{"formula": "TiWNi6", "sg": "P-6m2, No. 187", "xc": "r²SCAN", "Fermi velocity [10⁵ m/s]": 3.40}